First-principles data

V6MnGa (Pm-3); r²SCAN; unit cell volume 105.4 Å³; number of formula units Z 1
MoO7Sn2 (P21/c); r²SCAN+rVV10; unit cell volume (Z = 4) 470.8 Å³; volume per atom 11.77 Å³
La2Si2Te (R-3m); HSEsol+SOC; unit cell volume (hexagonal axes, 15 atoms) 383.3 Å³; volume per atom 25.55 Å³
LuAuIn (P-6m2); r²SCAN; unit cell volume (Z = 2) 133.1 Å³; volume per atom 22.18 Å³